Computed values

crystal; space group; system; method; greatest distance moved by any host atom [Å]
FeIr2; C2/c; neutral interstitial carbon, supercell of 48 atoms; r2SCAN; 0.124
MgHf12Al3; P4/mmm; neutral hafnium interstitial, supercell of 32 atoms; r2SCAN; 2.751
IrZnIn2; P63/mmc; neutral Ne interstitial, 32-atom cell; r2SCAN; 0.288
K2TeBr4I2; C2/m; neutral missing iodine atom, supercell of 36 atoms; r2SCAN; 0.256
GeSi13; R3; neutral interstitial hydrogen, supercell of 28 atoms; r2SCAN; 0.469